CaCl$_6$PbRb$_2$ (P2$_1$/c) by r2SCAN shifted to the HSE06 gap+SOC => E$_{onset}$ (direct absorption, α = 1/μm) 4.57 eV, theoretical optical absorption onset relative to E$_g$ 0.06 eV, E$_{onset}$ (direct absorption, α = 10/μm) 4.61 eV, direct contribution to the absorption coefficient at 589 nm 0.00 per μm, ideal solar conversion efficiency of a 0.5 micron thick PV cell without phonon-assisted absorption 0.0 %
BaSr2I6 (C2/m) by r2SCAN+rVV10 shifted to the HSE06 gap => E$_{onset}$ (direct absorption, α = 1/μm) 4.94 eV, theoretical optical absorption onset relative to E$_g$ 0.50 eV, E$_{onset}$ (direct absorption, α = 10/μm) 5.29 eV, direct contribution to the absorption coefficient at 589 nm 0.00 per μm, ideal solar conversion efficiency of a 0.5 micron thick PV cell without phonon-assisted absorption 0.0 %
RbNa3Be4Cl12 (R32) by r2SCAN+rVV10 shifted to the HSE06 gap => E$_{onset}$ (direct absorption, α = 1/μm) 7.33 eV, theoretical optical absorption onset relative to E$_g$ 0.41 eV, E$_{onset}$ (direct absorption, α = 10/μm) 7.81 eV, direct contribution to the absorption coefficient at 589 nm 0.00 per μm, ideal solar conversion efficiency of a 0.5 micron thick PV cell without phonon-assisted absorption 0.0 %
C$_{16}$H$_{19}$BrFeO$_3$ (P2$_1$) by r2SCAN+rVV10 shifted to the HSE06 gap => E$_{onset}$ (direct absorption, α = 1/μm) 4.99 eV, theoretical optical absorption onset relative to E$_g$ 0.02 eV, E$_{onset}$ (direct absorption, α = 10/μm) 6.39 eV, direct contribution to the absorption coefficient at 589 nm 0.00 per μm, ideal solar conversion efficiency of a 0.5 micron thick PV cell without phonon-assisted absorption 0.0 %
Cd$_2$InO$_6$Pa (R3) by r2SCAN shifted to the HSE06 gap => E$_{onset}$ (direct absorption, α = 1/μm) 4.52 eV, theoretical optical absorption onset relative to E$_g$ 0.98 eV, E$_{onset}$ (direct absorption, α = 10/μm) 4.97 eV, direct contribution to the absorption coefficient at 589 nm 0.00 per μm, ideal solar conversion efficiency of a 0.5 micron thick PV cell without phonon-assisted absorption 0.0 %
CuF$_6$NaSr (P312) by r2SCAN shifted to the HSE06 gap => E$_{onset}$ (direct absorption, α = 1/μm) 4.35 eV, theoretical optical absorption onset relative to E$_g$ 0.01 eV, E$_{onset}$ (direct absorption, α = 10/μm) 4.41 eV, direct contribution to the absorption coefficient at 589 nm 0.00 per μm, ideal solar conversion efficiency of a 0.5 micron thick PV cell without phonon-assisted absorption 0.0 %
AlBr$_4$Ga (Pnna) by r2SCAN+rVV10 shifted to the HSE06 gap => E$_{onset}$ (direct absorption, α = 1/μm) 4.75 eV, theoretical optical absorption onset relative to E$_g$ 0.11 eV, E$_{onset}$ (direct absorption, α = 10/μm) 4.76 eV, direct contribution to the absorption coefficient at 589 nm 0.00 per μm, ideal solar conversion efficiency of a 0.5 micron thick PV cell without phonon-assisted absorption 0.0 %
T2-phase NaNbO$_3$ by r2SCAN shifted to the HSE06 gap => E$_{onset}$ (direct absorption, α = 1/μm) 3.83 eV, theoretical optical absorption onset relative to E$_g$ 0.82 eV, E$_{onset}$ (direct absorption, α = 10/μm) 3.95 eV, direct contribution to the absorption coefficient at 589 nm 0.00 per μm, ideal solar conversion efficiency of a 0.5 micron thick PV cell without phonon-assisted absorption 0.3 %